Computed values

At the PBEsol level, Ti₃Te (space group Pm-3n) shows a unit-cell volume (Z = 2) of 134.9 Å³.